Calculated properties

- lithium platinum oxide (Li₂PtO₃) (C2/m), P = 5 GPa: r²SCAN longest distance from O to its first shell of neighbours 2.132 Å, change in volume -3.888 %
- EuAtBr (Pnma): r2SCAN+rVV10 formation energy -2.0 eV/atom
- MgAg₂SbSe₄ (I4̄): r2SCAN+rVV10 field gradient Vzz (Mg) 0.06 ×10²¹ V/m², field gradient's asymmetry (Mg) 0.00, quadrupole coupling size (Mg) 0.265 MHz, highest NQR line (Mg) 0.080 MHz, field gradient Vzz (Sb) -1.12 ×10²¹ V/m², field gradient's asymmetry (Sb) 0.00
- gallium aluminum oxide (GaAlO₃) (Pna2₁): r2SCAN+rVV10 magnetic moment 0.0 μB/atom